[DFT-PBEsol] InGa4As2Sb3 in No. 119, Sn_Sb defect (next to 4 Ga), 1 of 15 replaced: substitution energy = 0.72 eV
[vdW-DF3-opt1] PdTe2 in P-3m1, Cl substituting for Te, 1 in 36 (remark: doubtful: it includes the strain energy of another functional's geometry): substitution energy = -0.30 eV
[PET-OMat-S (machine-learned potential)] NbPtSi in No. 62, Ag_Pt defect, 1 of 8 replaced: substitution energy = 2.15 eV
[DFT-PBEsol] AgHgSBr in No. 51, P_S defect, 1 of 8 replaced (remark: doubtful): substitution energy = 1.20 eV